Simulation summary

[r²SCAN+U] AgF6FeLi (space group C2): lead of parallel spins over the best other order = -4 meV per magnetic atom